Computed values

Formula & Functional & Direction-averaged optical dielectric constant & Average linear thermal expansion coefficient at 300 K [ppm/K] & Average Grüneisen parameter at 300 K & Isobaric heat capacity at 300 K [J/(mol K)] & Entropy at 298.15 K [J/(mol K)] & Mean long-wavelength refractive index & experiment \\
\hline
rock-salt MgSe & PBEsol & 6.635 & 16.78 & 1.708 & 48.24 & 66.22 & 2.576 & electronic permittivity 5.95 (rock-salt), heat capacity 47.98 J/(mol K) (rock salt, 298 K), standard entropy 62.76 J/(mol K) (rock salt, 298 K), refractive index 2.44 (rock salt, at 589 nm) \\